| crystal | space group | functional | lowest optical phonon at the zone centre (negative if imaginary) [cm⁻¹] |
|---|---|---|---|
| Sc<sub>3</sub>SbS<sub>3</sub> | No. 8 | PBEsol | 34.51 |